When ScIrPdIn [I-4m2] is calculated with LDA (VWN), the density of states within about 0.2 eV of the Fermi energy is 0.448 states/eV per atom and the mean Fermi speed is 5.382 10⁵ m/s.

When LaPt4Pd [F-43m] is calculated with TM, the density of states within about 0.2 eV of the Fermi energy is 0.565 states/eV per atom.

We ran r²SCAN+rVV10 on the Zr3FeCu(100) surface [C2/m] (7.8 Å slab) and found that its density of states within about 0.2 eV of the Fermi energy is 1.002 states/eV per atom.

When Pt [Im-3m] is calculated with optB88-vdW, the density of states within about 0.2 eV of the Fermi energy is 1.022 states/eV per atom, the mean Fermi speed is 6.516 10⁵ m/s and the total energy with respect to the face-centered cubic phase is 75.53 meV/atom.

We ran MN15-L on hcp Rh (at 12 gigapascals) and found that its density of states within about 0.2 eV of the Fermi energy is 1.538 states/eV per atom.

When Ni2AuAl [P4/mmm] is calculated with LDA (remark: doubtful: the average over energy may be far from the value at the Fermi level itself, and can even change the other way), the density of states within about 0.2 eV of the Fermi energy is 0.365 states/eV per atom.

We ran MS-B86bl on CaGa4 [I4/mmm] (at the lattice parameters of BaGa4) and found that its density of states within about 0.2 eV of the Fermi energy is 0.305 states/eV per atom.

We ran MS2 on CuInSn2O6 [R3] ([11-20] axis strained uniaxially by +2%) (remark: doubtful: the average over energy may be far from the value at the Fermi level itself, and can even change the other way) and found that its density of states within about 0.2 eV of the Fermi energy is 0.537 states/eV per atom.